formula; symmetry; theory; result
Ru2GdSi; Cmcm; r2SCAN; "unit cell volume (Z = 4) 287.7 Å³; volume per atom 17.98 Å³"
Cd6Te3S2Se; Cm; SevenNet-0 (machine-learned potential); "unit cell volume 759.3 Å³; number of formula units Z 2"